{"compound": "cubic C2N4Si", "space_group": "Pn-3m", "system": "(001) plane strained biaxially by +3%", "method": "vdW-DF2", "electron band mass [m0]": 0.84}
{"compound": "tetragonal BiCoIrO6 (bismuth cobalt iridium oxide)", "space_group": "P42nm", "method": "r²SCAN+U", "electron band mass [m0]": 0.28}
{"compound": "tetragonal AgCuHfMgTe4", "space_group": "I-4", "method": "r²SCAN+D3(BJ)", "remark": "doubtful", "electron band mass [m0]": 0.47}
{"compound": "hexagonal HgSeSnTe", "space_group": "P63mc", "method": "r²SCAN+rVV10", "remark": "doubtful", "electron band mass [m0]": 0.30}
{"compound": "CsRbSF6", "space_group": "P3m1", "method": "DFT (PBEsol)", "electron band mass [m0]": 1.30}
{"compound": "cubic MgPo (magnesium polonide)", "space_group": "F-43m", "method": "DFT (r2SCAN)", "electron band mass [m0]": 0.11}
{"compound": "RbNdSeS", "space_group": "R3m", "method": "r²SCAN+rVV10", "electron band mass [m0]": 0.55}
{"compound": "orthorhombic CsSr2PaO5 (cesium strontium protactinium oxide)", "space_group": "Immm", "method": "DFT (r2SCAN)", "electron band mass [m0]": 12.00}